Computed values

simple cubic antimony was studied in DFT-PBE, where its unit cell volume (1 atom) equals 29.82 Å³.

Within DFT (r2SCAN), BiNa2O6Ta in R3 is found to have a unit cell volume (hexagonal axes) of 371.5 Å³ and a number of atoms in the cell of 30.

F3LiNb in P63/mmc was studied in DFT (r2SCAN), where its unit cell volume (10 atoms) equals 175.5 Å³.

Within DFT (r2SCAN), Os9Ir in R3m is found to have a unit cell volume (hexagonal axes) of 421.5 Å³, a number of atoms in the cell of 30 and a volume per atom of 14.05 Å³.

Within LDA+U, CuO2Pb in Cmmm is found to have a unit cell volume (Z = 4) of 209.8 Å³.

KTl2Ag3S3 in P63/mmc was studied in r2SCAN+rVV10, where its unit cell volume equals 426.8 Å³ and its number of atoms in the cell equals 18.

BaCuLaMg2 in P4/mmm was studied in DFT (r2SCAN), where its unit cell volume (5 atoms) equals 154.6 Å³.

Within DFT (r2SCAN), Sr3STe2 in P-3m1 is found to have a unit cell volume (Z = 1) of 204.9 Å³.